With r²SCAN, we obtain for HfTiCo2Cu2Al2 (P-4m2) a N(E_F) with SOC of 0.35 per eV per atom and an E_coh with spin-orbit coupling of 4.77 eV/atom. With r²SCAN, we obtain for Cu4Ge3SnY2 (P-4m2, tetragonal) a N(E_F) with SOC of 0.33 per eV per atom. Calculations on PtCuIn4 (P4/mmm) with r²SCAN yield a N(E_F) with SOC of 0.35 per eV per atom. With r²SCAN, we obtain for TaCu3Zn2 (P4/mmm) a N(E_F) with SOC of 0.37 per eV per atom and an E_coh with spin-orbit coupling of 3.74 eV/atom. Calculations on InRhSn3 (C2/m, monoclinic) with r²SCAN yield a N(E_F) with SOC of 0.33 per eV per atom. Calculations on Hf2MnFe (Fm-3m) with r²SCAN yield a N(E_F) with SOC of 0.97 per eV per atom and an E_coh with spin-orbit coupling of 5.04 eV/atom. With r²SCAN+rVV10, we obtain for PSb2SeY4 (P2/m, monoclinic) a N(E_F) with SOC of 0.24 per eV per atom. With r²SCAN, we obtain for Ba2Pd3PtSn4 (P-4m2) a N(E_F) with SOC of 0.53 per eV per atom. Calculations on Ni3Te2 (C2/m) with r²SCAN+rVV10 yield a N(E_F) with SOC of 0.75 per eV per atom. With r²SCAN, we obtain for AuIn4Ir (P4/mmm, tetragonal) a N(E_F) with SOC of 0.47 per eV per atom. Calculations on Ce3Ge13Os4 (P4_2mc, tetragonal) with r²SCAN yield a N(E_F) with SOC of 0.53 per eV per atom. With r²SCAN, we obtain for Ga4IrPdSc2 (Amm2, orthorhombic) a N(E_F) with SOC of 0.50 per eV per atom.